DFT results

## triclinic Li2CdFeCl6 [P1]
r2SCAN+U shifted to the HSE06 gap results
refractive index at 589 nm (perpendicular to the ac plane): 1.86
refractive index at 589 nm (at 47° from c): 1.86
refractive index at 589 nm (at 20° from a): 1.87

## tetragonal Ba4PbSe5 [I4]
r2SCAN shifted to the HSE06 gap with spin–orbit coupling results
refractive index at 589 nm (across c): 2.61
refractive index at 589 nm (along c): 2.69

## LiBi3O4Br2 [Amm2]
r2SCAN shifted to the HSE06 gap results
refractive index at 589 nm (along a): 2.38
refractive index at 589 nm (along b): 2.39
refractive index at 589 nm (along c): 2.25

## hexagonal Rb5LiSb2 [P6_3/mmc]
r2SCAN+rVV10 shifted to the HSE06 gap results
refractive index at 589 nm (across c): 2.96
refractive index at 589 nm (along c): 3.64

## trigonal RaPtTeO6 [P312]
r2SCAN shifted to the HSE06 gap results
refractive index at 589 nm (across c): 2.09
refractive index at 589 nm (along c): 1.94

## hexagonal Rb5AgAs2 [P6_3/mmc]
r2SCAN+rVV10 shifted to the HSE06 gap results
refractive index at 589 nm (across c): 2.68
refractive index at 589 nm (along c): 3.90

## trigonal Li2Sr3Mg2Bi4 [P-3m1]
r2SCAN+rVV10 shifted to the HSE06 gap results
refractive index at 589 nm (across c): 4.22
refractive index at 589 nm (along c): 4.43

## triclinic LiMn2(P2O7)2 [P1]
r2SCAN+U shifted to the HSE06 gap results
refractive index at 589 nm (at 44° from b): 1.62
refractive index at 589 nm (at 40° from c): 2.00
refractive index at 589 nm (at 47° from b): 2.30

## trigonal K3ScPu2O9 [P-3m1]
r2SCAN shifted to the HSE06 gap results
refractive index at 589 nm (across c): 2.36
refractive index at 589 nm (along c): 2.38

## triclinic KLiNp2Br8 [P-1]
r2SCAN+rVV10 shifted to the HSE06 gap results
refractive index at 589 nm (at 35° from a): 1.79
refractive index at 589 nm (at 43° from b): 1.86
refractive index at 589 nm (at 21° from c): 1.92

## monoclinic NaBaBO3 [C2/m]
r2SCAN shifted to the HSE06 gap results
refractive index at 589 nm (at 30° from c): 1.70
refractive index at 589 nm (at 21° from a): 1.74
refractive index at 589 nm (along b): 1.74

## triclinic Cd(PF6)Cl [P1]
r2SCAN+rVV10 shifted to the HSE06 gap results
refractive index at 589 nm (at 35° from b): 1.51
refractive index at 589 nm (at 29° from c): 1.53
refractive index at 589 nm (along a): 1.66

## trigonal RbIrSe2 [P-3m1]
r2SCAN+rVV10 shifted to the HSE06 gap results
refractive index at 589 nm (across c): 3.54
refractive index at 589 nm (along c): 2.87

## rhombohedral BaCo2(PO4)2 [R-3]
r2SCAN+U shifted to the HSE06 gap results
refractive index at 589 nm (across c): 1.77
refractive index at 589 nm (along c): 1.76

## monoclinic KAgScBr6 [C2]
r2SCAN+rVV10 shifted to the HSE06 gap results
refractive index at 589 nm (along b): 1.67
refractive index at 589 nm (at 15° from a): 1.77
refractive index at 589 nm (at 20° from c): 2.15

## KCa3SbO6 [R-3c]
r2SCAN shifted to the HSE06 gap results
refractive index at 589 nm (across c): 1.87
refractive index at 589 nm (along c): 1.84

## PbAl2Si2O8 [C2/c]
r2SCAN shifted to the HSE06 gap results
refractive index at 589 nm (at 21° from a): 1.69
refractive index at 589 nm (along b): 1.70
refractive index at 589 nm (at 10° from c): 1.71

## Rb3Mn2I2Br5 [I4/mmm]
r2SCAN+U+rVV10 shifted to the HSE06 gap results
refractive index at 589 nm (across c): 1.89
refractive index at 589 nm (along c): 1.92

## Tl2PuSbSe4 [P2/m]
r2SCAN+rVV10 shifted to the HSE06 gap results
refractive index at 589 nm (at 30° from a): 4.24
refractive index at 589 nm (at 48° from c): 4.46
refractive index at 589 nm (along b): 4.56

## monoclinic PbPtBr6 [C2/c]
r2SCAN+rVV10 shifted to the HSE06 gap results
refractive index at 589 nm (at 26° from c): 2.64
refractive index at 589 nm (along b): 2.76
refractive index at 589 nm (at 28° from a): 2.78

## rhombohedral CsLiHg2Cl6 [R-3]
r2SCAN+rVV10 shifted to the HSE06 gap results
refractive index at 589 nm (across c): 1.81
refractive index at 589 nm (along c): 1.77

## monoclinic SrPb2SnBr8 [P2/m]
r2SCAN shifted to the HSE06 gap with spin–orbit coupling results
refractive index at 589 nm (along b): 2.30
refractive index at 589 nm (at 19° from c): 2.31
refractive index at 589 nm (at 19° from a): 2.32

## monoclinic CsInI4 [P2_1/c]
r2SCAN+rVV10 shifted to the HSE06 gap results
refractive index at 589 nm (along a): 2.05
refractive index at 589 nm (perpendicular to the ab plane): 2.08
refractive index at 589 nm (along b): 2.08

## orthorhombic LuAP
r2SCAN shifted to the HSE06 gap results
refractive index at 589 nm (along a): 1.95
refractive index at 589 nm (along b): 1.92
refractive index at 589 nm (along c): 1.95
experimental value: refractive index = 1.94 (single crystal, at 365 nm, Ce-activated)